| compound | symmetry | system | theory | result |
|---|---|---|---|---|
| CaZr<sub>2</sub>TeO<sub>8</sub> | Cmmm | Ho<sub>Ca</sub> defect, in the growth that favours it most | r²SCAN with HSE06 band edges | formation energy with Fermi level in mid gap -0.09 eV |
| Hf<sub>2</sub>O | Pnnm | - | r²SCAN | shear modulus 119 GPa; Young's modulus 293 GPa; Poisson ratio 0.23; density 13.5 g/cm³; hydrostatic bulk modulus 183 GPa; universal anisotropy index 0.01 |